Within PET-OMAD-S (machine-learned potential), tetragonal LaMo2Si2C (P4/mmm) (+1.6% [110] uniaxial strain) is found to have a lowest optical-branch frequency at the BZ center (negative for an imaginary mode) of 106.3 cm^-1.

ScNbIn (I4mm) was studied in HSE06, where its lowest optical-branch frequency at the BZ center (negative for an imaginary mode) equals 156.2 cm^-1.

hcp Ru (P63/mmc) (-1.5% uniaxial strain along [0001]) was studied in EAM (force field), where its lowest optical-branch frequency at the BZ center (negative for an imaginary mode) equals 152.5 cm^-1.

Within HSE06, tetragonal SrRhCoP2 (I-4m2) is found to have a lowest optical-branch frequency at the BZ center (negative for an imaginary mode) of 108.3 cm^-1.

monoclinic Y2BiSbS6 (Pm) was studied in PBEsol, where its lowest optical-branch frequency at the BZ center (negative for an imaginary mode) equals 55.70 cm^-1.

SrBeSbH (P3m1) (+3% uniaxial strain along [0001], other dimensions held) was studied in PET-MAD-S 1.6 (machine-learned potential), where its lowest optical-branch frequency at the BZ center (negative for an imaginary mode) equals 112.8 cm^-1.

monoclinic NaH2I (P2_1/m) was studied in SevenNet-0+D3(BJ) (machine-learned potential), where its lowest optical-branch frequency at the BZ center (negative for an imaginary mode) equals -78.85 cm^-1.

orthorhombic CrSi2 (Fddd) ((001) biaxial strain, ε = +1%) was studied in r2SCAN, where its lowest optical-branch frequency at the BZ center (negative for an imaginary mode) equals 184.7 cm^-1.